Simulation summary

| Compound | Symmetry | Functional | Remark | Result |
|---|---|---|---|---|
| TaMoAs4 | No. 1 | DFT-r2SCAN | - | unit cell volume 105.4 Å³; number of atoms in the cell 6; volume per atom 17.57 Å³ |
| SrB6 | No. 221 | DFT-r2SCAN | - | cell volume V (7 atoms) 73.54 Å³ |
| AlPSe2S2 | No. 16 | r²SCAN+rVV10 | - | unit cell volume (12 atoms) 324.6 Å³; volume per atom 27.05 Å³ |
| ZrZnGa22As24 | No. 1 | DFT-r2SCAN | - | unit-cell volume (48 atoms) 1104 Å³ |
| BaS3 | Aea2 | DFT-PBEsol | - | unit-cell volume 432.7 Å³; number of atoms in the cell 16; volume per atom 27.05 Å³ |
| tetrataenite (NiFe) | - | MACE-MPA-0 (machine-learned potential) | - | cell volume (2 atoms) 22.77 Å³; volume per atom 11.39 Å³ |
| BaSrCa2Nb4O12 | No. 107 | DFT-PBE | - | cell volume V (40 atoms) 539.7 Å³ |
| Ga2PSb | Cm | revPBE+D3(BJ) | - | unit cell volume 382.7 Å³; number of formula units Z 4 |
| CaSbS3 | R-3 | rev-vdW-DF2 | - | volume of the conventional unit cell (hexagonal axes) 789.5 Å³; number of formula units Z 6 |
| In3Ti2Cl9 | No. 36 | r²SCAN+U+rVV10 | - | unit cell volume (56 atoms) 1466 Å³ |
| CoNi3Si4 | No. 6 | DFT-r2SCAN | - | unit cell volume 94.32 Å³; number of formula units Z 1 |
| Sn2P2Te5 | No. 164 | r²SCAN+rVV10 | - | unit cell volume (Z = 1) 254.3 Å³ |
| Hf4NbN5 | No. 166 | DFT-PBEsol | - | unit-cell volume (hexagonal axes) 334.6 Å³; number of formula units Z 3; volume per atom 11.15 Å³ |
| Cu3O2(O2) | No. 2 | r²SCAN+U+rVV10 | - | unit cell volume (7 atoms) 69.37 Å³ |
| BAl6N6As | No. 160 | DFT-r2SCAN | - | volume of the unit cell (hexagonal axes) 485.1 Å³; number of atoms in the cell 42 |
| SnGa4S7 | Pc | DFT-r2SCAN | - | conventional cell volume 561.9 Å³; number of formula units Z 2; volume per atom 23.41 Å³ |
| rock-salt EuSe | No. 225 | DFT-r2SCAN | - | volume of the conventional unit cell 226.2 Å³; number of formula units Z 4; volume per atom 28.27 Å³ |
| Ti2N2O | No. 36 | PET-OMat-S (machine-learned potential) | - | unit cell volume 331.1 Å³; number of atoms in the cell 20 |
| ThAu2In | Fm-3m | DFT-PBEsol | - | volume of the conventional unit cell (Z = 4) 353.8 Å³ |
| TaSiC2 | No. 156 | DFT-PBEsol | - | volume of the conventional unit cell (Z = 3) 146.0 Å³ |
| Ni2RhIr2 | Cmcm | r²SCAN+rVV10 | - | cell volume 251.0 Å³; number of formula units Z 4 |
| GaAl2InPAs3 | No. 6 | r²SCAN-L | - | unit cell volume (8 atoms) 188.0 Å³ |
| hcp Co | No. 194 | DFT (LDA) | - | unit-cell volume (2 atoms) 20.00 Å³ |
| VS | P63/mmc | DFT-r2SCAN | - | unit cell volume 62.68 Å³; number of formula units Z 2 |
| NbPt3 | No. 221 | r²SCAN-L | - | cell volume (4 atoms) 63.97 Å³ |
| PtAg | Pmmn | DFT-r2SCAN | - | cell volume (4 atoms) 64.95 Å³ |
| Rh3PtGa2 | No. 10 | r²SCAN+SOC | - | conventional cell volume 83.74 Å³; number of formula units Z 1 |
| RbMnBi | No. 129 | DFT-r2SCAN | not the ground state | unit-cell volume (Z = 2) 209.6 Å³ |
| HgBe4S2Te3 | No. 160 | DFT-PBEsol | - | cell volume (hexagonal axes, Z = 3) 624.9 Å³; volume per atom 20.83 Å³ |
| AlB3N4 | No. 187 | PBE+D3(BJ) | - | unit cell volume (8 atoms) 82.78 Å³ |
| InBi5 | P-62m | DFT-PBE | - | volume of the unit cell (6 atoms) 191.4 Å³ |
| Nb3Co2Rh | No. 8 | DFT-PBEsol | - | volume of the unit cell 341.5 Å³; number of atoms in the cell 24; volume per atom 14.23 Å³ |